formula, space group, functional, result
GeSiTe3, R3m, r2SCAN+D4, volume of the conventional unit cell (hexagonal axes) 414.9 Å³; number of formula units Z 3
TaNi₅, #12, r2SCAN+rVV10, volume of the conventional unit cell 136.4 Å³; number of formula units Z 2
MgGe₂, #166, DFT-r2SCAN, volume of the conventional unit cell (hexagonal axes) 186.5 Å³; number of atoms in the cell 9
AlB2-type hafnium diboride, #191, SCAN, volume of the conventional unit cell (Z = 1) 29.22 Å³
SrP₃, #12, AM05, volume of the conventional unit cell (Z = 4) 352.8 Å³
magnesium sesquicarbide, #12, optPBE-vdW, volume of the conventional unit cell 110.1 Å³; number of atoms in the cell 10; volume per atom 11.01 Å³
Ga₆N₄PAs, #156, DFT-PBEsol, volume of the conventional unit cell 171.5 Å³; number of atoms in the cell 12
potassium bisulfate, #19, DFT-r2SCAN, volume of the conventional unit cell 398.4 Å³; number of atoms in the cell 28